Simulation summary

## hexagonal BaSiZn [P6<sub>3</sub>/mmc]
PBEsol results
conventional cell volume: 155.3 Å³
number of atoms in the cell: 6
volume per atom: 25.88 Å³

## VWS2Se2 [P3m1]
LDA results
remark: doubtful
conventional cell volume: 105.8 Å³
number of formula units Z: 1

## tetragonal HfRh<sub>6</sub>Ta [P4/mmm]
HISS+SOC results
conventional cell volume (8 atoms): 115.4 Å³

## monoclinic In<sub>3</sub>ScSe<sub>6</sub>Y<sub>2</sub> [C2/m]
HSE06 results
conventional cell volume (24 atoms): 663.7 Å³

## trigonal Mo<sub>2</sub>Se<sub>3</sub>Te [P3m1]
optB86b-vdW results
conventional cell volume: 129.8 Å³
number of atoms in the cell: 6

## monoclinic As<sub>3</sub>S<sub>2</sub>TeY<sub>6</sub> [C2/m]
r2SCAN results
conventional cell volume: 583.9 Å³
number of atoms in the cell: 24

## rhombohedral BiGe<sub>2</sub>SbSe<sub>6</sub> [R3]
r2SCAN+rVV10 results
conventional cell volume (hexagonal axes, 30 atoms): 819.3 Å³

## orthorhombic AgAu<sub>14</sub>Ga [Amm2]
r2SCAN results
conventional cell volume (32 atoms): 557.8 Å³

## rhombohedral KS<sub>2</sub>Sc [R-3m]
PET-OMAD-S (machine-learned potential) results
conventional cell volume (hexagonal axes): 266.8 Å³
number of atoms in the cell: 12

## hcp elemental cadmium [P6<sub>3</sub>/mmc]
PET-OMAD-S (machine-learned potential) results
conventional cell volume: 41.93 Å³
number of atoms in the cell: 2

## monoclinic Mo<sub>4</sub>S<sub>7</sub>Se [Cm]
PBE+D3(BJ) results
conventional cell volume: 421.8 Å³
number of atoms in the cell: 24

## rhombohedral CGeSi<sub>6</sub> [R3]
PBE results
conventional cell volume (hexagonal axes): 394.4 Å³
number of atoms in the cell: 24

## tetragonal Ge<sub>4</sub>SiSn<sub>5</sub> [I-4]
HSE03 results
conventional cell volume: 571.5 Å³
number of formula units Z: 2
volume per atom: 28.58 Å³

## rhombohedral MgNi<sub>4</sub>S<sub>6</sub> [R-3]
PBEsol results
conventional cell volume (hexagonal axes): 468.6 Å³
number of atoms in the cell: 33

## Ca2SnSe2S [Imm2]
MACE-MPA-0 (machine-learned potential) results
conventional cell volume (12 atoms): 316.6 Å³

## monoclinic C<sub>10</sub>H<sub>10</sub>O<sub>2</sub>S<sub>2</sub> [C2/c]
HSE06+D3 results
conventional cell volume (96 atoms): 1012 Å³